First-principles data

C7Cl9N (Fdd2) by r2SCAN+D3(BJ) => unit cell volume (Z = 8) 2808 Å³